Simulation summary

With DFT-r2SCAN, we obtain for LaRuBN (P4/nmm) a N(E_F) of 0.43 per eV per atom. Calculations on AgOs(PO4)2 (C2/m) with DFT-r2SCAN yield a Curie–Weiss temperature of -302 K. With DFT-r2SCAN, we obtain for Na4CuAuAs2 (C2/m) a calculated E_g (direct) of 0.81 eV and a bandgap calculated with spin–orbit coupling (SOC) of 0.60 eV. With r²SCAN+rVV10 shifted to the HSE06 gap, we obtain for FrYSe4 (P4/nbm) a calculated optical absorption onset relative to E_g of 1.20 eV, a direct-transition absorption onset at α = 10 × 10⁴ cm⁻¹ of 2.74 eV, an α at 589 nm (direct transitions only) of 0.00 per μm and an ideal solar cell efficiency η (thickness L = 0.5 μm, direct absorption) of 6.0 %. With DFT-r2SCAN, we obtain for Ba3Co2Sn7 (Cmmm) a zz component of the Co electric-field-gradient tensor in its principal axis system of -5.86 ×10²¹ V/m², a Co-site field-gradient asymmetry parameter of 0.69, an abs(C_Q) for Co of 59.6 MHz and a max. NQR freq. (Co) of 12.1 MHz. Calculations on LaYNi2Ga2 (P-3m1) with DFT-r2SCAN yield a heat of formation of -0.6 eV per atom. Calculations on CuAl (I41/amd) with DFT-r2SCAN yield a heat of formation of -0.1 eV per atom. In the lab, CuAl (C2/m) shows a formation enthalpy of -9.8 kcal/mol (298 K). Calculations on PtAlO4 (I41md) (600 K) with DFT-r2SCAN yield a phonon thermal conductivity (κ_ph) of 17 W/m-K, an isotopically pure lattice thermal conductivity of 17 W/m-K, a lattice thermal conductivity at a grain size of 100 nm of 9.8 W/m-K, a thermal diffusivity of the lattice of 4.4 mm²/s, an isochoric heat capacity Cv of 3.77 MJ/(m³ K) and a heat-capacity-weighted anharmonic linewidth (% of frequency) of 1.4. With DFT-r2SCAN, we obtain for a TmPd2Si2(001) slab (I4/mmm) (outermost layer a half layer of Si, subsurface Tm and, on the other side, outermost layer a half layer of Si, subsurface 2 Pd) a mean E_surf of 1.66 J/m² and an azimuthally averaged mean surface stress (tensile > 0) of 1.4 N/m. Calculations on RbNa2YCl6 (R3) with DFT-r2SCAN yield a static ε_r of 6. Calculations on TiNbMo (Fmm2) with DFT-r2SCAN yield a 450 nm reflectance of 55 %, a 550 nm reflectance of 59 %, a 633 nm reflectance of 61 % and a 650 nm reflectance of 62 %. Calculations on Fe2CoRu (F-43m) with DFT-r2SCAN yield a heat of formation of 0.0 eV per atom. With DFT-r2SCAN, we obtain for Sc3Fe2Ge7 (Cmmm) a ρλ along the worst axis of 37.9 ×10⁻¹⁶ Ω m². Calculations on SrMn(SeO4)2 (R-3) with r²SCAN+U shifted to the HSE06 gap yield a long-wavelength refractive index of 1.79, a high-frequency dielectric constant of 3.22, a refractive index at 589 nm of 1.82, a long-wavelength Δn of 0.038, an optical anisotropy Δn (589 nm) of 0.041 and an Abbe number V_d of 45. Calculations on the aluminum–niobium anti-site defect pair in D022 NbAl3 (charge: 0) with DFT-r2SCAN yield a swap energy ΔE_swap for two nearby atoms of 4.22 eV. Calculations on C6H14O6 (P21) with r²SCAN+rVV10 shifted to the HSE06 gap yield a b-axis refractive index at 589 nm of 1.57, a 589 nm refractive index along an indicatrix axis inclined at 4° to a of 1.58 and a refractive index approximately perpendicular to (001) at a wavelength of 589 nm of 1.60.